Simulation summary

1. CdNaFrSe2 [I-4m2, tetragonal]: r²SCAN+rVV10 energy above hull 0.0 meV/atom, density 5.58 g/cm³, formation energy with spin-orbit coupling -1.140 eV/atom
2. Cs2Sb2STe2Se [P1, triclinic], keeping the Rb2Sb2STe2Se lattice: optB86b-vdW theoretical smallest direct gap 1.332 eV
3. SnRh2MgO6 [R3, rhombohedral], (0001) face, top layer Rh, then 3 O and Mg and, on the other side, top layer Sn, then 3 O: DFT (r2SCAN) mean surface energy 1.80 J/m², mean tensile surface stress averaged over directions 0.3 N/m
4. CdI2-type TiTe2, (11-20) plane strained biaxially by -1%: r²SCAN+D3(BJ) density of states within about 0.2 eV of the Fermi level 0.419 states/eV per atom, mean Fermi velocity 4.164 10⁵ m/s, energy relative to the unstrained cell 1.189 meV/atom, mean in-plane stress, positive in tension -0.739 GPa